DFT results

Formula	Symmetry	Method	Cell volume [Å³]	Number of formula units Z	Volume per atom [Å³]
In$_7$GaSb$_5$As$_3$	No. 156	r²SCAN	512.1	1	32.01